DFT results

At the DFT (LDA) level, CsRbCd2Br6 [Fm-3m] (remark: doubtful: it includes the strain energy of another functional's geometry) shows a ΔH_mix relative to CsCdBr3 (Pm-3m) and RbCdBr3 (Pm-3m) of 0.168 meV/atom.